{"compound": "Cu2Au3Zn3", "space_group": "P-62m", "method": "r²SCAN", "maximum ρλ over the transport axes [×10⁻¹⁶ Ω m²]": 13.5}
{"compound": "tetragonal SrPdCuSb₂", "space_group": "P4/nmm", "method": "r²SCAN", "maximum ρλ over the transport axes [×10⁻¹⁶ Ω m²]": 24.9}
{"compound": "monoclinic Sc₃Fe₂Si₄", "space_group": "C2/m", "method": "r²SCAN", "maximum ρλ over the transport axes [×10⁻¹⁶ Ω m²]": 58.8}
{"compound": "tetragonal Fe₄Ni₃", "space_group": "I4/mmm", "method": "r²SCAN", "maximum ρλ over the transport axes [×10⁻¹⁶ Ω m²]": 11.8, "degree of transport spin polarisation [%]": 74}